formula, space group, functional, result
Co₂NiRu₅, "I4/mmm, #139", r2SCAN, formation energy 0.21 eV per atom
Mg₃RhGa, "Cmcm, #63", r2SCAN, colour CIELAB (L*) 80; colour CIELAB (a*) 3; colour CIELAB (b*) 1; colour CIELAB (C*) 3